| Compound | Symmetry | Functional | Remark | Magnetic moment [μB/formula unit] |
|---|---|---|---|---|
| orthorhombic In2(NH2)S2Cl | Pmmn | HSE06+D3 | - | 0.00 |
| SrPd2Ge | R-3m | r²SCAN | - | 0.00 |
| cubic HgFeAl4S8 | F-43m | GGA-PBEsol | another spin order may be lower | 4.00 |
| triclinic Ag2CrCO2F6 | P-1 | r²SCAN | the magnetic order is undecided | 2.00 |
| rhombohedral CrNiF6 | R-3 | PBEsol+SOC | - | 0.00 |
| orthorhombic mercury(II) chromate | Cmcm | r2SCAN+rVV10 | - | 0.00 |
| Cu2ZnAl3PS5 | P-4 | HSEsol | - | 0.00 |
| triclinic RbMoTeF5 | P-1 | r2SCAN+U | - | 0.00 |
| tetragonal Pt2Ni3 | I4/mmm | optB88-vdW | - | 2.26 |
| Ba3HfTiMnO9 | P3m1 | LDA | another spin order may be lower | 3.0 |
| cubic Co3Fe | Pm-3m | GGA-PBEsol | - | 7.45 |
| tetragonal tristrontium aluminate | I4/mmm | r²SCAN | - | 0.00 |
| HfNbF6 | Fm-3m | r²SCAN | - | 0.00 |
| SrCaZnF6 | Cmc21 | r²SCAN | - | 0.00 |
| monoclinic MnFe2PtPd2 | C2/m | PBEsol+SOC | another spin order may be lower | 10.44 |
| RbK2Gd(PO4)2 | P-3m1 | r²SCAN | - | 7.0 |
| CoPt3 | I4/mmm | MS-PBEl | - | 2.35 |
| V3Re5B4 | P1 | r²SCAN | - | 0.00 |
| LaCo3NiZn | P-6m2 | optB88-vdW | another spin order may be lower | 3.32 |
| orthorhombic CsAuP | Cmce | r2SCAN+rVV10 | - | 0.00 |
| monoclinic Ga2Se5 | C2/m | HSE06+D3 | - | 0.00 |
| hexagonal RbMgSb | P-6m2 | HSEsol | - | 0.00 |
| trigonal Ti2Zn2N | P-3m1 | r2SCAN+D4 | - | 0.00 |
| cubic MnIrSe | F-43m | r²SCAN | - | 0.00 |